Simulation summary

Eu2Pb (space group #62)
functional: r²SCAN
average Bader volume per Eu atom: 25.5 Å3
average Bader volume per Pb atom: 51.3 Å3

F8HK3Sn (space group #15)
functional: r²SCAN
average Bader volume per K atom: 19.5 Å3
average Bader volume per Sn atom: 9.3 Å3
average Bader volume per H atom: 0.9 Å3
average Bader volume per F atom: 17.2 Å3